Calculated properties

At the r²SCAN level, Na5H7Se4O18 (space group P-1) shows an elastic constant (C24) of 3.2 GPa, an elastic constant (C25) of 2.7 GPa, an elastic constant (C26) of -2.4 GPa, an elastic constant (C34) of 1.3 GPa, an elastic constant (C35) of 4.2 GPa and an elastic constant (C36) of 1.5 GPa.
At the r²SCAN level, BaP3 (space group C2/m) shows an elastic constant (C44) of 18.8 GPa, an elastic constant (C55) of 31.4 GPa, an elastic constant (C66) of 35.4 GPa, an elastic constant (C15) of -5.4 GPa, an elastic constant (C25) of 1.5 GPa and an elastic constant (C35) of 2.0 GPa.
According to r2SCAN+rVV10, triclinic C$_{28}$H$_{26}$Cu$_{2}$N$_{6}$S$_{4}$ (space group P$\bar{1}$) has an elastic constant (C24) of -1.8 GPa, an elastic constant (C25) of -1.5 GPa, an elastic constant (C26) of 5.3 GPa, an elastic constant (C34) of -6.1 GPa, an elastic constant (C35) of -9.5 GPa and an elastic constant (C36) of 2.8 GPa.
According to r²SCAN, tetragonal Ag$_{3}$BaGe (space group I4mm) has an elastic constant (C11) of 105 GPa, an elastic constant (C12) of 21.1 GPa, an elastic constant (C13) of 46.6 GPa, an elastic constant (C33) of 83.7 GPa, an elastic constant (C44) of 16.6 GPa and an elastic constant (C66) of 6.9 GPa.
According to r2SCAN+U, NiPtCrO6 (space group P-31c) has an elastic constant (C11) of 293 GPa, an elastic constant (C12) of 147 GPa, an elastic constant (C13) of 123 GPa, an elastic constant (C33) of 192 GPa, an elastic constant (C44) of 92.4 GPa and an elastic constant (C15) of -20.2 GPa.
At the r²SCAN level, YHfAg6 (space group Pmm2) shows an elastic constant (C44) of 38.0 GPa, an elastic constant (C55) of 25.9 GPa and an elastic constant (C66) of 29.4 GPa.
According to r²SCAN, orthorhombic ZnPd$_{6}$Fe$_{2}$ (space group Fmmm) has an elastic constant (C44) of 87.0 GPa, an elastic constant (C55) of 51.9 GPa and an elastic constant (C66) of 86.6 GPa.
At the r²SCAN level, monoclinic Zn$_{5}$Au$_{2}$ (space group C2/c) shows an elastic constant (C44) of 30.8 GPa, an elastic constant (C55) of 25.4 GPa, an elastic constant (C66) of 7.8 GPa, an elastic constant (C15) of 14.0 GPa, an elastic constant (C25) of -0.1 GPa and an elastic constant (C35) of 3.7 GPa.
According to r²SCAN, monoclinic NiZr$_{4}$Si$_{4}$ (space group C2/m) has an elastic constant (C44) of 131 GPa, an elastic constant (C55) of 96.2 GPa, an elastic constant (C66) of 99.6 GPa, an elastic constant (C15) of -5.1 GPa, an elastic constant (C25) of -1.2 GPa and an elastic constant (C35) of 13.6 GPa.
According to r²SCAN, rhombohedral Al$_{4}$AuCaGe$_{2}$ (space group R$\bar{3}$m) has an elastic constant (C11) of 155 GPa, an elastic constant (C12) of 50.1 GPa, an elastic constant (C13) of 39.0 GPa, an elastic constant (C33) of 125 GPa, an elastic constant (C44) of 44.1 GPa and an elastic constant (C14) of 12.3 GPa.
According to r²SCAN, orthorhombic In$_{6}$Sc$_{5}$ (space group Immm) has an elastic constant (C11) of 120 GPa, an elastic constant (C12) of 59.5 GPa, an elastic constant (C13) of 14.9 GPa, an elastic constant (C22) of 90.9 GPa, an elastic constant (C23) of 58.4 GPa and an elastic constant (C33) of 101 GPa.
According to r²SCAN, cubic Cr$_{4}$TaHf (space group F$\bar{4}$3m) has an elastic constant (C11) of 334 GPa, an elastic constant (C12) of 179 GPa and an elastic constant (C44) of 97.7 GPa.
According to r²SCAN, hexagonal Ga$_{2}$RhMg$_{3}$Y$_{3}$ (space group P$\bar{6}$2m) has an elastic constant (C11) of 113 GPa, an elastic constant (C12) of 39.3 GPa, an elastic constant (C13) of 55.7 GPa, an elastic constant (C33) of 98.2 GPa and an elastic constant (C44) of 54.3 GPa.
At the r2SCAN+rVV10 level, orthorhombic TiGeTe$_{4}$ (space group Cmc2$_{1}$) shows an elastic constant (C11) of 92.7 GPa, an elastic constant (C12) of 14.4 GPa, an elastic constant (C13) of 15.6 GPa, an elastic constant (C22) of 30.6 GPa, an elastic constant (C23) of 15.0 GPa and an elastic constant (C33) of 80.8 GPa.
According to r²SCAN, tetragonal WLa$_{2}$C$_{2}$ (space group P4$_{2}$/mnm) has an elastic constant (C11) of 239 GPa, an elastic constant (C12) of 67.8 GPa, an elastic constant (C13) of 79.9 GPa, an elastic constant (C33) of 173 GPa, an elastic constant (C44) of 53.1 GPa and an elastic constant (C66) of 75.9 GPa.
According to r²SCAN, tetragonal Fe$_{2}$Cu$_{2}$Sr$_{3}$O$_{5}$S$_{2}$ (space group I4/mmm) has an elastic constant (C11) of 185 GPa, an elastic constant (C12) of 106 GPa, an elastic constant (C13) of 67.5 GPa, an elastic constant (C33) of 129 GPa, an elastic constant (C44) of 56.2 GPa and an elastic constant (C66) of 77.8 GPa.
At the r²SCAN level, triclinic UBa$_{2}$Na$_{2}$O$_{2}$S$_{4}$ (space group P$\bar{1}$) shows an elastic constant (C44) of 25.6 GPa, an elastic constant (C55) of 24.7 GPa, an elastic constant (C66) of 17.6 GPa, an elastic constant (C14) of -4.3 GPa, an elastic constant (C15) of -1.7 GPa and an elastic constant (C16) of 1.6 GPa.
At the r2SCAN+rVV10 level, tetragonal XeF$_{7}$I (space group I4/m) shows an elastic constant (C11) of 37.8 GPa, an elastic constant (C12) of 10.1 GPa, an elastic constant (C13) of 6.8 GPa, an elastic constant (C33) of 37.0 GPa, an elastic constant (C44) of 5.9 GPa and an elastic constant (C66) of 12.1 GPa.
According to r2SCAN+U+rVV10, monoclinic CrInF$_{3}$ (space group C2/m) has an elastic constant (C11) of 45.0 GPa, an elastic constant (C12) of 13.8 GPa, an elastic constant (C13) of 16.6 GPa, an elastic constant (C22) of 115 GPa, an elastic constant (C23) of 21.5 GPa and an elastic constant (C33) of 37.5 GPa.
According to r²SCAN, TiSnO4 (space group I-4m2) has an elastic constant (C11) of 331 GPa, an elastic constant (C12) of 113 GPa, an elastic constant (C13) of 145 GPa, an elastic constant (C33) of 228 GPa, an elastic constant (C44) of 34.9 GPa and an elastic constant (C66) of 48.4 GPa.
According to r²SCAN, monoclinic AuCu$_{3}$Pd (space group C2/c) has an elastic constant (C44) of 57.8 GPa, an elastic constant (C55) of 33.3 GPa, an elastic constant (C66) of 67.5 GPa, an elastic constant (C15) of 27.3 GPa, an elastic constant (C25) of -21.2 GPa and an elastic constant (C35) of 4.2 GPa.
At the r2SCAN+rVV10 level, triclinic C$_{38}$H$_{24}$Co$_{2}$N$_{6}$O$_{10}$ (space group P$\bar{1}$) shows an elastic constant (C11) of 19.1 GPa, an elastic constant (C12) of 14.7 GPa, an elastic constant (C13) of 28.2 GPa, an elastic constant (C22) of 59.7 GPa, an elastic constant (C23) of 38.4 GPa and an elastic constant (C33) of 126 GPa.
According to r²SCAN, triclinic Yb$_{2}$ZnS$_{2}$O$_{14}$Te$_{2}$ (space group P$\bar{1}$) has an elastic constant (C11) of 135 GPa, an elastic constant (C12) of 28.1 GPa, an elastic constant (C13) of 36.4 GPa, an elastic constant (C22) of 72.8 GPa, an elastic constant (C23) of 23.3 GPa and an elastic constant (C33) of 57.5 GPa.
According to r²SCAN, cubic GaCuAu$_{2}$ (space group Fm$\bar{3}$m) has an elastic constant (C11) of 145 GPa, an elastic constant (C12) of 142 GPa and an elastic constant (C44) of 47.1 GPa.